{"formula": "NaSr4B3N6", "sg": "Im-3m", "xc": "PET-OMat-S (machine-learned potential)", "unit cell volume (Z = 2) [Å³]": 438.7}